Computed values

Pb₂HgO₂Cl₂ in #12, at a temperature of 300 K | r2SCAN+rVV10 | percentage ratio of third-order to harmonic forces under classical thermal sampling 20 | percent of heat-carrying phonon scattering due to four-phonon processes 25 | 100 × κC/(κP + κC) 18
Cu3TaSe3S in R3m, at 600 K | r²SCAN | percentage ratio of third-order to harmonic forces under classical thermal sampling 26 | percent of heat-carrying phonon scattering due to four-phonon processes 17 | 100 × κC/(κP + κC) 4
AuAl₅Te₈ in #111, at a temperature of 600 K | r2SCAN+rVV10 | percentage ratio of third-order to harmonic forces under classical thermal sampling 27 | percent of heat-carrying phonon scattering due to four-phonon processes 29 | 100 × κC/(κP + κC) 28
SrBi2O6 in P-31m, at 300 K | r²SCAN | percentage ratio of third-order to harmonic forces under classical thermal sampling 15 | percent of heat-carrying phonon scattering due to four-phonon processes 5 | 100 × κC/(κP + κC) 3
CdAl₂SeS₃ in #1, at a temperature of 300 K | r²SCAN | percentage ratio of third-order to harmonic forces under classical thermal sampling 18 | percent of heat-carrying phonon scattering due to four-phonon processes 8 | 100 × κC/(κP + κC) 1
ZrTa(PO4)3 in R3c, at 300 K | r²SCAN | percentage ratio of third-order to harmonic forces under classical thermal sampling 13
MgInSb in #62, at a temperature of 300 K | r2SCAN+rVV10 | percentage ratio of third-order to harmonic forces under classical thermal sampling 28 | percent of heat-carrying phonon scattering due to four-phonon processes 21 | 100 × κC/(κP + κC) 22
CaSeO₃ in #62, at a temperature of 600 K | r²SCAN | percentage ratio of third-order to harmonic forces under classical thermal sampling 23 | percent of heat-carrying phonon scattering due to four-phonon processes 12 | 100 × κC/(κP + κC) 19
YInSeS in #160, at a temperature of 300 K | r2SCAN+rVV10 | percentage ratio of third-order to harmonic forces under classical thermal sampling 22 | percent of heat-carrying phonon scattering due to four-phonon processes 23 | 100 × κC/(κP + κC) 12
V₃S₄ in #12, at a temperature of 300 K | r²SCAN | percentage ratio of third-order to harmonic forces under classical thermal sampling 16 | percent of heat-carrying phonon scattering due to four-phonon processes 4 | 100 × κC/(κP + κC) 1
Be₂GeSiAs₄ in #82, at a temperature of 300 K | r²SCAN | percentage ratio of third-order to harmonic forces under classical thermal sampling 15 | percent of heat-carrying phonon scattering due to four-phonon processes 6 | 100 × κC/(κP + κC) 0.00
NaSr₃TaO₆ in #167, at a temperature of 600 K | r²SCAN | percentage ratio of third-order to harmonic forces under classical thermal sampling 23 | percent of heat-carrying phonon scattering due to four-phonon processes 13 | 100 × κC/(κP + κC) 24
RbCrSe₂ in #160, at a temperature of 600 K | r²SCAN | percentage ratio of third-order to harmonic forces under classical thermal sampling 25 | percent of heat-carrying phonon scattering due to four-phonon processes 16 | 100 × κC/(κP + κC) 4
Cs₃(B₁₂H₁₂)Br in #166, at a temperature of 300 K | r²SCAN | percentage ratio of third-order to harmonic forces under classical thermal sampling 16
TaPtAl in #216, at a temperature of 300 K | r²SCAN | percentage ratio of third-order to harmonic forces under classical thermal sampling 12 | percent of heat-carrying phonon scattering due to four-phonon processes 6 | 100 × κC/(κP + κC) 0.00
Gd₂SnI₂ in #164, at a temperature of 600 K | r2SCAN+rVV10 | percentage ratio of third-order to harmonic forces under classical thermal sampling 30 | percent of heat-carrying phonon scattering due to four-phonon processes 17 | 100 × κC/(κP + κC) 4